Calculated properties

## TiRuAl2 (F-43m)
r²SCAN results
unit cell volume (16 atoms): 228.9 Å³

## C6H2B2Cl2O4 (#2)
r²SCAN+D4 results
unit cell volume: 205.4 Å³
number of atoms in the cell: 16

## 4H-Ge (#194)
Tersoff (force field) results
unit cell volume: 181.0 Å³
number of atoms in the cell: 8
volume per atom: 22.62 Å³

## Cd8Cu (#12)
GGA-PBEsol results
unit cell volume (18 atoms): 362.5 Å³

## LaPd2Si (R-3m)
PET-OMAD-S (machine-learned potential) results
unit cell volume (hexagonal axes): 236.4 Å³
number of atoms in the cell: 12
volume per atom: 19.70 Å³

## inverse spinel CuGa2O4 (Imma)
HSE results
unit cell volume: 285.9 Å³
number of formula units Z: 4
volume per atom: 10.21 Å³

## NbWSi4 (#38)
GGA-PBE results
unit cell volume (12 atoms): 173.8 Å³

## AuSbO4 (#82)
mBEEF results
unit cell volume: 189.0 Å³
number of formula units Z: 2

## MoSbS4 (#1)
r²SCAN+rVV10 results
unit cell volume (72 atoms): 1535 Å³
volume per atom: 21.32 Å³

## PtNi3SiGe3 (#6)
SevenNet-l3i5 (machine-learned potential) results
unit cell volume: 112.4 Å³
number of atoms in the cell: 8
volume per atom: 14.05 Å³

## LaAsN2 (P21/c)
r²SCAN results
unit cell volume (Z = 4): 261.4 Å³

## Fe2CoGa (#216)
revPBE results
unit cell volume: 192.8 Å³
number of atoms in the cell: 16